Simulation summary

## AlGaBSb3 [Cm], ordered, space group P1, 57% unlike pairs
r2SCAN meta-GGA results
formation energy per atom: 0.06 eV atom⁻¹

## CuN3 [I4_1/amd]
r2SCAN+rVV10 results
remark: has imaginary modes; without LO-TO splitting
highest Γ-point phonon frequency: 2138 cm-1

## CuAlTeSe [Cc]
r2SCAN meta-GGA results
remark: signs depend on the cell's orientation
bare electronic contribution to r42: -1.09 pm/V
bare electronic contribution to r51: 1.02 pm/V
bare electronic contribution to r23: -1.10 pm/V
bare electronic contribution to r13: 1.03 pm/V
bare electronic contribution to r53: 0.74 pm/V
bare electronic contribution to r31: 0.74 pm/V

## In4P6S18 [P2_1/c]
r2SCAN+rVV10 results
Pugh's ductility index (B/G): 1.62
speed of longitudinal sound waves: 3.99 km/s
shear wave velocity: 2.32 km/s
mean acoustic wave velocity: 2.58 km/s
θ_D: 272 K
amorphous limit of the lattice thermal conductivity: 0.60 W/(m·K)

## amorphous Ga24Se76
r2SCAN+rVV10 results
remark: a learned potential made the glass; this method failed its lab check; its conductivities tend to be low
κ_AF(300 K): 0.155 W/(m·K)
thermal diffusivity at 300 K: 0.112 mm²/s

## CaRuNiSi2 [I-4m2]
r2SCAN meta-GGA results
electronic density of states near the Fermi level (within about 0.2 eV): 0.338 states/eV per atom

## Mn4Hf [I4/m]
r2SCAN meta-GGA results
volume: 15.8 Å³ per atom

## Bi6SeO12 [R-3], Zr_{Bi} defect, chemical potentials set by the host's decomposition products
r2SCAN with HSE06 band edges results
defect formation energy of the +1 charge state for E_F at the valence band edge: -0.61 eV
defect formation energy of the -1 charge state for E_F at the valence band edge: 1.86 eV

## Te [R-3]
r2SCAN+rVV10 results
B_0: 21 GPa
expt.: Te (P3121): bulk modulus 23.3 GPa (298 K)

## AuPdLaCa [F-43m]
r2SCAN meta-GGA results
formation energy per atom: -0.80 eV atom⁻¹

## NiZnSb2 [P-3m1]
r2SCAN meta-GGA results
colour parameter L*: 83
color coordinate a*: 4
b* coordinate in CIELAB colour space: 7
C* (CIELAB color): 8

## Tl2(HF2)F [Immm]
r2SCAN+rVV10 results
Tl 6s orbital occupancy per atom: 1.8
centroid of the occupied Tl 6s PDOS (E_VBM = 0): -2.70 eV
Tl 6p orbital occupancy per atom: 0.5
centroid of the occupied Tl 6p PDOS (E_VBM = 0): -3.33 eV
H 1s orbital occupancy per atom: 0.3
centroid of the occupied H 1s PDOS (E_VBM = 0): -7.47 eV

## Ag8Ca [I4/mmm]
r2SCAN meta-GGA results
avg. Bader charge (Ca): 1.37 e
avg. Bader charge (Ag): -0.17 e

## ordered Ga0.25Al0.75N [C2/m], (001) biaxial strain, ε_∥ = -3%, ε_⊥ = 0
PET-OMat-S (machine-learned potential) results
E_strain: 32.68 meV per atom
direction-averaged in-plane stress σ_ip (positive for tension): -20.78 GPa

## PtSbSe [P2_13]
HSE06 hybrid DFT results
theoretical E_gap: 0.00 eV

## InAgMg2 [P4/mmm]
r2SCAN meta-GGA results
elastic tensor component C11: 70.5 GPa
elastic tensor component C12: 48.4 GPa
elastic tensor component C13: 52.9 GPa
elastic tensor component C33: 53.0 GPa
elastic tensor component C44: 26.7 GPa
elastic tensor component C66: 32.6 GPa